Formula & Space group & System & Functional & Result \\
\hline
Ti-Ta-W compound TiTa$_2$W$_5$ & #139 & - & r2SCAN & unit-cell parameter a 6.385 Å; c-axis lattice parameter 6.399 Å \\
silver palladium oxide (Ag$_2$PdO$_2$) & #12 & - & r2SCAN & unit-cell parameter a 10.02 Å; length of lattice vector b 2.996 Å; c-axis lattice parameter 5.103 Å \\
Ti-Co-Pt compound TiCo$_2$Pt & #123 & gold substituting for platinum, dopant: Au, 12.5% & r2SCAN & unit-cell parameter a 3.709 Å; c-axis lattice parameter 3.760 Å; mean dopant-site bond length (CN = 12) 2.653 Å \\
zirconium silicide (Zr$_{10}$Si$_7$) & #162 & titanium substituting for zirconium (site 1 of 3), 1-in-30 replacement & r2SCAN & unit-cell parameter a 8.088 Å; c-axis lattice parameter 5.645 Å; mean dopant-site bond length (CN = 8) 2.802 Å; lattice volume change on a per-atom basis -0.683 % \\